When ordered Na0.8Li0.2F (Immm) is calculated with DFT-r2SCAN, the density ρ is 2.84 g cm⁻³, the formation energy with respect to competing phases is 31 meV/atom and the cohesive energy E_c is 3.99 eV per atom. When Mg3Cd4TeS6 (R3) is calculated with r²SCAN+rVV10, the density ρ is 4.00 g cm⁻³, the formation energy with respect to competing phases is 44 meV/atom and the cohesive energy E_c is 3.36 eV per atom. When HfZrS4 (P2/m) is calculated with r²SCAN+rVV10, the density ρ is 4.87 g cm⁻³ and the cohesive energy E_c is 5.96 eV per atom. We ran r²SCAN+rVV10 on KPd2Se3 (R-3m) and found that its density ρ is 5.50 g cm⁻³, its formation energy with respect to competing phases is -6 meV/atom and its cohesive energy E_c is 3.66 eV per atom. We ran DFT-r2SCAN on Re2Al (I4/mmm) and found that its density ρ is 15.57 g cm⁻³, its formation energy with respect to competing phases is -67 meV/atom, its cohesive energy E_c is 6.53 eV per atom and its density of states at the Fermi level is 0.46 per eV per atom. When TiAl2Si (I4/mmm) is calculated with DFT-r2SCAN, the density ρ is 3.65 g cm⁻³, the formation energy with respect to competing phases is 28 meV/atom, the cohesive energy E_c is 4.54 eV per atom and the density of states at the Fermi level is 0.44 per eV per atom. We ran DFT-r2SCAN on Li5Sr4Mg11P4 (P4/nmm) and found that its density ρ is 2.43 g cm⁻³, its formation energy with respect to competing phases is 33 meV/atom, its cohesive energy E_c is 2.53 eV per atom and its density of states at the Fermi level is 0.21 per eV per atom. We ran r²SCAN+rVV10 on chalcopyrite silver gallium disulfide (I-42d) and found that its density ρ is 4.73 g cm⁻³ and its formation energy with respect to competing phases is -73 meV/atom. When it is measured, the density is 4.72 g/cm³ (chalcopyrite, X-ray).